Calculated properties

[r²SCAN] Lu4Os7Ge6 [Im-3m]: total spin mag. moment incl. SO coupling = 0.00 μB per formula unit
[r²SCAN] Li2CaO2 [P-3m1]: shear modulus G = 75 GPa, Young's modulus E = 180 GPa
[r²SCAN] Sc4TaN5 [I4/m], neutral v_N: ΔM_tot per vacancy = 0.00 μ_B
[r2SCAN+U] Pu3Br3F5 [P-62m]: principal EFG component Vzz at the Br site = 13.7 ×10²¹ V/m², Br quadrupolar asymmetry parameter ηQ = 0.06, magnitude of e²qQ/h at the Br site = 102 MHz, highest zero-field quadrupole resonance frequency of the Br nuclei = 51.2 MHz
[r2SCAN+U+rVV10] CoMoSeO6 [P2_12_12]: energy of exfoliation = 31.7 meV/Å^2, non-dispersion part of the exfoliation energy = 12.15 meV/Å^2
[HSE06] Nb2O5 [C2/m] (remark: doubtful: a label or description may not fit the structure that was computed): electron band mass = 0.73 m_0; vs experiment: Nb2O5 (α): electron mass = 4 m_e (oxygen-deficient, n-type, Seebeck effect)
[r²SCAN] VCr2C [Cmcm], dilute Ge solute (remark: it replaces V): dissolution energy at saturation = 1.13 eV, change in volume on solute incorporation = 1.8 Å³ per solute atom
[r2SCAN+rVV10] Al2InB2As5 [Cm]: formation energy from the elements = -0.17 eV/atom
[r²SCAN] LaNb2Ga4 [I4/mmm]: average volume per atom = 18.9 Å³ per atom
[r2SCAN+rVV10] Na2LiNpI6 [R3]: n-type DOS effective mass = 20 m_0, effective conduction band density of states (300 K) = 2.3e+21 cm⁻³, energy difference from the first conduction band to the next with the same spin = 0.06 eV, energy separation to the opposite-spin conduction band minimum = 0.81 eV, hole effective mass = 4.9 m_0, mh* (DOS) = 2.9 m_0
[r²SCAN] TiNiZn2(110) slab [F-43m], NM calculation: E_vac − EF = 4.37 eV
[HSE06] Sr2Mg2SiGe [P4mm]: elastic stiffness c44 = 34.38 GPa, VRH Poisson's ratio = 0.193, polycrystalline longitudinal sound velocity = 5.080 km s⁻¹, aggregate shear-wave velocity VS = 3.133 km s⁻¹, θD from elastic constants = 347.1 K